Computed values

Within DFT (PBE), Tm3Mg (Fm-3m) is found to have a unit cell volume of 452.6 Å³ and a number of formula units Z of 4.
Cu2 Ru1 Ta1 (#139) was studied in DFT (PBEsol), where its cell volume V equals 106.8 Å³, its number of atoms in the cell equals 8 and its volume per atom equals 13.35 Å³.
Within WC, Ag2 Ba1 Si2 (#139) is found to have a cell volume (Z = 2) of 211.8 Å³.
Within r²SCAN+D3(BJ), Br5 Lu2 (#11) is found to have a volume of the unit cell of 393.8 Å³ and a number of atoms in the cell of 14.